Y6P3Se2S (space group C2/m) | r2SCAN | unscreened free-electron (Drude) plasma energy 4.43 eV | lowest unscreened intraband plasma energy over electric-field directions 3.84 eV | lowest bulk plasmon energy 1.82 eV | width of the transparency window above the plasmon 0.44 eV | solar absorptance αs (opaque) 53 % | T_lum (film thickness 10 nm) 81 %
Nb2NiSe4S2 (space group No. 12) | r2SCAN+rVV10 | unscreened free-electron (Drude) plasma energy 2.03 eV | lowest unscreened intraband plasma energy over electric-field directions 0.33 eV | lowest bulk plasmon energy 20.79 eV | solar absorptance αs (opaque) 63 % | T_lum (film thickness 10 nm) 38 % | hyperbolic bandwidth 0.44 eV
Ba2RuZnN (space group No. 123) | r2SCAN+rVV10 | unscreened free-electron (Drude) plasma energy 4.41 eV | lowest unscreened intraband plasma energy over electric-field directions 3.62 eV | lowest bulk plasmon energy 7.61 eV | quasi-static Q_LSPR (−ε1/ε2) at 633 nm 0.52 | solar absorptance αs (opaque) 42 % | T_lum (film thickness 10 nm) 40 %
SrAl2Sn2 (space group No. 139) | r2SCAN | unscreened free-electron (Drude) plasma energy 3.57 eV | lowest unscreened intraband plasma energy over electric-field directions 3.48 eV | lowest bulk plasmon energy 12.55 eV | solar absorptance αs (opaque) 47 % | T_lum (film thickness 10 nm) 13 % | hyperbolic bandwidth 0.00 eV
Sc2RhPtIn4 (space group Amm2) | r2SCAN | unscreened free-electron (Drude) plasma energy 4.00 eV | lowest unscreened intraband plasma energy over electric-field directions 3.81 eV | lowest bulk plasmon energy 12.52 eV | quasi-static Q_LSPR (−ε1/ε2) at 633 nm 0.02 | solar absorptance αs (opaque) 43 % | T_lum (film thickness 10 nm) 24 %
Sc4AuInC2 (space group No. 187) | r2SCAN | unscreened free-electron (Drude) plasma energy 3.34 eV | lowest unscreened intraband plasma energy over electric-field directions 0.94 eV | lowest bulk plasmon energy 12.68 eV | solar absorptance αs (opaque) 50 % | T_lum (film thickness 10 nm) 26 % | hyperbolic bandwidth 0.00 eV
Ta6CN (space group P-31c) | r2SCAN | unscreened free-electron (Drude) plasma energy 2.64 eV | lowest unscreened intraband plasma energy over electric-field directions 2.53 eV | lowest bulk plasmon energy 22.56 eV | solar absorptance αs (opaque) 43 % | T_lum (film thickness 10 nm) 18 % | hyperbolic bandwidth 0.00 eV
BaPdO2 (space group P4/mmm) | r2SCAN | unscreened free-electron (Drude) plasma energy 2.89 eV | lowest unscreened intraband plasma energy over electric-field directions 1.03 eV | lowest bulk plasmon energy 1.08 eV | width of the transparency window above the plasmon 0.00 eV | solar absorptance αs (opaque) 75 % | T_lum (film thickness 10 nm) 83 %
HfTaMo2 (space group No. 123) | r2SCAN | unscreened free-electron (Drude) plasma energy 7.45 eV | lowest unscreened intraband plasma energy over electric-field directions 7.26 eV | lowest bulk plasmon energy 14.48 eV | quasi-static Q_LSPR (−ε1/ε2) at 633 nm 0.43 | solar absorptance αs (opaque) 33 % | T_lum (film thickness 10 nm) 34 %
Au7In2SnSb2 (space group No. 12) | r2SCAN | unscreened free-electron (Drude) plasma energy 5.39 eV | lowest unscreened intraband plasma energy over electric-field directions 2.86 eV | lowest bulk plasmon energy 10.97 eV | quasi-static Q_LSPR (−ε1/ε2) at 633 nm 0.79 | solar absorptance αs (opaque) 27 % | T_lum (film thickness 10 nm) 21 %
Zr12Co6In (space group No. 204) | r2SCAN | unscreened free-electron (Drude) plasma energy 2.04 eV | lowest bulk plasmon energy 16.30 eV | solar absorptance αs (opaque) 41 % | T_lum (film thickness 10 nm) 20 % | ⟨ε2^inter⟩ (800–2500 nm) 46
Zr2NiZn (space group P4/mmm) | r2SCAN | unscreened free-electron (Drude) plasma energy 3.09 eV | lowest unscreened intraband plasma energy over electric-field directions 2.22 eV | lowest bulk plasmon energy 14.77 eV | solar absorptance αs (opaque) 44 % | T_lum (film thickness 10 nm) 26 % | hyperbolic bandwidth 0.00 eV
AgZn3Al (space group No. 8) | r2SCAN | unscreened free-electron (Drude) plasma energy 7.98 eV | lowest unscreened intraband plasma energy over electric-field directions 6.87 eV | lowest bulk plasmon energy 12.13 eV | quasi-static Q_LSPR (−ε1/ε2) at 633 nm 1.2 | solar absorptance αs (opaque) 18 % | T_lum (film thickness 10 nm) 16 %
Ta2Ru5Ge (space group Pbam) | r2SCAN | unscreened free-electron (Drude) plasma energy 3.18 eV | lowest unscreened intraband plasma energy over electric-field directions 2.43 eV | solar absorptance αs (opaque) 44 % | T_lum (film thickness 10 nm) 16 % | hyperbolic bandwidth 0.00 eV | ⟨ε2^inter⟩ (800–2500 nm) 37
MgAu2Al (space group No. 123) | r2SCAN | unscreened free-electron (Drude) plasma energy 8.17 eV | lowest unscreened intraband plasma energy over electric-field directions 7.21 eV | lowest bulk plasmon energy 15.13 eV | quasi-static Q_LSPR (−ε1/ε2) at 633 nm 1.5 | solar absorptance αs (opaque) 18 % | T_lum (film thickness 10 nm) 18 %
Pt3Ge (space group No. 140) | r2SCAN | unscreened free-electron (Drude) plasma energy 1.88 eV | lowest unscreened intraband plasma energy over electric-field directions 1.70 eV | solar absorptance αs (opaque) 42 % | T_lum (film thickness 10 nm) 15 % | ⟨ε2^inter⟩ (800–2500 nm) 36
Mg2Zn2Ga (space group No. 71) | r2SCAN | unscreened free-electron (Drude) plasma energy 6.67 eV | lowest unscreened intraband plasma energy over electric-field directions 6.59 eV | lowest bulk plasmon energy 12.57 eV | quasi-static Q_LSPR (−ε1/ε2) at 633 nm 0.57 | solar absorptance αs (opaque) 27 % | T_lum (film thickness 10 nm) 12 %
Ni3Rh4Si (space group I4/mmm) | r2SCAN | unscreened free-electron (Drude) plasma energy 3.82 eV | lowest unscreened intraband plasma energy over electric-field directions 3.62 eV | lowest bulk plasmon energy 17.13 eV | quasi-static Q_LSPR (−ε1/ε2) at 633 nm 0.29 | solar absorptance αs (opaque) 32 % | T_lum (film thickness 10 nm) 18 %
HfBi (space group No. 63) | r2SCAN | unscreened free-electron (Drude) plasma energy 2.40 eV | lowest unscreened intraband plasma energy over electric-field directions 1.96 eV | lowest bulk plasmon energy 17.26 eV | solar absorptance αs (opaque) 48 % | T_lum (film thickness 10 nm) 21 % | hyperbolic bandwidth 0.00 eV
Pd2HfGa (space group P63/mmc) | r2SCAN | unscreened free-electron (Drude) plasma energy 4.72 eV | lowest unscreened intraband plasma energy over electric-field directions 3.38 eV | lowest bulk plasmon energy 14.12 eV | solar absorptance αs (opaque) 48 % | T_lum (film thickness 10 nm) 45 % | hyperbolic bandwidth 0.00 eV
Mn2N (space group P42/mnm) | r2SCAN | unscreened free-electron (Drude) plasma energy 2.23 eV | lowest unscreened intraband plasma energy over electric-field directions 1.86 eV | lowest bulk plasmon energy 10.25 eV | solar absorptance αs (opaque) 54 % | T_lum (film thickness 10 nm) 29 % | hyperbolic bandwidth 0.00 eV
CaRhPd2In4 (space group R-3m) | r2SCAN | unscreened free-electron (Drude) plasma energy 4.83 eV | lowest unscreened intraband plasma energy over electric-field directions 3.17 eV | lowest bulk plasmon energy 11.90 eV | quasi-static Q_LSPR (−ε1/ε2) at 633 nm 0.48 | solar absorptance αs (opaque) 40 % | T_lum (film thickness 10 nm) 38 %
Sc2ZnSe (space group No. 63) | r2SCAN | unscreened free-electron (Drude) plasma energy 3.21 eV | lowest unscreened intraband plasma energy over electric-field directions 2.82 eV | lowest bulk plasmon energy 15.87 eV | quasi-static Q_LSPR (−ε1/ε2) at 633 nm 0.32 | solar absorptance αs (opaque) 47 % | T_lum (film thickness 10 nm) 50 %
Ca2ZnGa (space group No. 225) | r2SCAN | unscreened free-electron (Drude) plasma energy 5.50 eV | lowest bulk plasmon energy 11.28 eV | quasi-static Q_LSPR (−ε1/ε2) at 633 nm 0.50 | solar absorptance αs (opaque) 34 % | T_lum (film thickness 10 nm) 35 % | ⟨ε2^inter⟩ (800–2500 nm) 17
MnP-type molybdenum monoarsenide | r2SCAN | unscreened free-electron (Drude) plasma energy 3.07 eV | lowest unscreened intraband plasma energy over electric-field directions 2.44 eV | lowest bulk plasmon energy 22.40 eV | solar absorptance αs (opaque) 46 % | T_lum (film thickness 10 nm) 27 % | hyperbolic bandwidth 0.00 eV
RuRh2Al3 (space group No. 123) | r2SCAN | unscreened free-electron (Drude) plasma energy 4.99 eV | lowest unscreened intraband plasma energy over electric-field directions 4.72 eV | lowest bulk plasmon energy 20.66 eV | solar absorptance αs (opaque) 45 % | T_lum (film thickness 10 nm) 33 % | hyperbolic bandwidth 0.00 eV
Fe4CoSi (space group No. 123) | r2SCAN | unscreened free-electron (Drude) plasma energy 3.53 eV | lowest unscreened intraband plasma energy over electric-field directions 0.98 eV | lowest bulk plasmon energy 18.53 eV | quasi-static Q_LSPR (−ε1/ε2) at 633 nm 0.01 | solar absorptance αs (opaque) 40 % | T_lum (film thickness 10 nm) 18 %
TaIrB3 (space group Cmcm) | r2SCAN | unscreened free-electron (Drude) plasma energy 4.72 eV | lowest unscreened intraband plasma energy over electric-field directions 3.49 eV | solar absorptance αs (opaque) 42 % | T_lum (film thickness 10 nm) 23 % | hyperbolic bandwidth 0.00 eV | ⟨ε2^inter⟩ (800–2500 nm) 38
Ca2AuGa (space group Amm2) | r2SCAN | unscreened free-electron (Drude) plasma energy 4.58 eV | lowest unscreened intraband plasma energy over electric-field directions 3.28 eV | lowest bulk plasmon energy 11.49 eV | quasi-static Q_LSPR (−ε1/ε2) at 633 nm 0.66 | solar absorptance αs (opaque) 36 % | T_lum (film thickness 10 nm) 45 %
ScPd (space group No. 63) | r2SCAN | unscreened free-electron (Drude) plasma energy 4.81 eV | lowest unscreened intraband plasma energy over electric-field directions 3.43 eV | lowest bulk plasmon energy 11.30 eV | quasi-static Q_LSPR (−ε1/ε2) at 633 nm 0.25 | solar absorptance αs (opaque) 43 % | T_lum (film thickness 10 nm) 34 %
Y4RuAl (space group No. 15) | r2SCAN | unscreened free-electron (Drude) plasma energy 2.23 eV | lowest unscreened intraband plasma energy over electric-field directions 1.89 eV | lowest bulk plasmon energy 12.33 eV | quasi-static Q_LSPR (−ε1/ε2) at 633 nm 0.07 | solar absorptance αs (opaque) 45 % | T_lum (film thickness 10 nm) 31 %
EuRu2P2 (space group No. 139) | r2SCAN | unscreened free-electron (Drude) plasma energy 3.65 eV | lowest unscreened intraband plasma energy over electric-field directions 3.57 eV | lowest bulk plasmon energy 18.60 eV | solar absorptance αs (opaque) 51 % | T_lum (film thickness 10 nm) 33 % | hyperbolic bandwidth 0.00 eV